crystal, symmetry, functional, remark, result
Sb2GaAs3, No. 119, MACE-MPA-0 (machine-learned potential), -, volume of the conventional unit cell 364.6 Å³; number of atoms in the cell 12
WPt2, Immm, OFR2, -, unit cell volume (Z = 2) 90.23 Å³
L12 Fe3Ni, No. 221, PBEsol, doubtful, cell volume V 42.17 Å³; number of formula units Z 1
CaAl2Si2, P-3m1, PBEsol, -, unit cell volume (5 atoms) 103.0 Å³
TaAu, Cmme, LDA, -, conventional cell volume 135.5 Å³; number of atoms in the cell 8; volume per atom 16.93 Å³
potassium strontium bismuth bromide (KSrBiBr6), No. 149, r²SCAN, -, unit cell volume (9 atoms) 355.4 Å³
Ca-Li-Ga compound CaLiGa3, No. 119, OFR2, -, volume of the conventional unit cell 188.2 Å³; number of formula units Z 2; volume per atom 18.82 Å³
B2NSb, No. 160, PBEsol, -, cell volume V (hexagonal axes) 284.4 Å³; number of formula units Z 6; volume per atom 11.85 Å³
magnesium cadmium selenide (MgCdSe2), No. 160, PBE, -, unit cell volume (hexagonal axes) 338.8 Å³; number of formula units Z 3
B2 CoGa, Pm-3m, PBE, -, unit cell volume (Z = 1) 24.16 Å³; volume per atom 12.08 Å³
Zr2InN, P63/mmc, r²SCAN, -, unit cell volume 139.8 Å³; number of formula units Z 2
PbY2TiTa2O12, No. 2, r²SCAN, -, conventional cell volume 442.1 Å³; number of formula units Z 2
palladium nickel germanide (PdNiGe2), No. 31, vdW-DF, -, unit cell volume 131.7 Å³; number of atoms in the cell 8
trigonal GST-147, -, rev-vdW-DF2, -, unit-cell volume (12 atoms) 380.6 Å³; volume per atom 31.72 Å³
indium aluminum phosphide (In4AlP5), No. 44, GFN1-xTB (tight binding), -, unit cell volume (20 atoms) 506.3 Å³; volume per atom 25.32 Å³
lithium nickel arsenide (LiNiAs), No. 62, r²SCAN, -, cell volume V 166.1 Å³; number of formula units Z 4; volume per atom 13.84 Å³
TaNbCN, Cm, PET-MAD-S 1.6 (machine-learned potential), -, unit cell volume (Z = 2) 89.51 Å³
SrZn(SeO3)2, No. 14, r²SCAN, -, unit cell volume 628.4 Å³; number of formula units Z 4; volume per atom 15.71 Å³
TiSi3C4, P3m1, GFN1-xTB (tight binding), -, unit cell volume 90.46 Å³; number of atoms in the cell 8
lithium sulfide (Li8S), No. 71, PBEsol, -, unit cell volume (Z = 2) 369.7 Å³
Mg-Ir compound Mg11Ir2, No. 217, r²SCAN, -, unit-cell volume (Z = 4) 991.1 Å³; volume per atom 19.06 Å³
elpasolite Cs2NaLaCl6, Fm-3m, PET-MAD-S 1.6 (machine-learned potential), -, cell volume V (Z = 4) 1324 Å³
iron platinum, No. 51, r²SCAN, -, cell volume 55.47 Å³; number of atoms in the cell 4
potassium indium telluride (KInTe2), No. 140, r2SCANh, -, cell volume V 561.8 Å³; number of formula units Z 4